First-principles data

Calculations on the (110) surface of CoPdAs6 (space group C2/m) (8.9 Å film) with DFT-LDA (remark: doubtful: it includes the strain energy of another functional's geometry) yield a surface energy of 1.10 J m-2.
With PET-MAD-S 1.6 (machine-learned potential), we obtain for BaZnOPo (space group P63mc) a volume of 26.6 Å^3/atom.
Calculations on amorphous Ti30Cu20Ni20Nb15Zr15 with DFT (r2SCAN) (remark: a learned potential made the glass; this method failed its lab check) yield a total thermal conductivity (300 K) of 5.03 W m-1 K-1, an electronic part of the thermal conductivity (κel) at 300 K of 4.33 W m-1 K-1 and a κ_lat at T = 300 K of 0.71 W m-1 K-1.
With DFT (r2SCAN), we obtain for the (011) surface plane of nickel palladium silicide (Ni7PdSi8) (space group P-1, no. 2) (NSP calculation) a surface energy of 1.78 J m-2.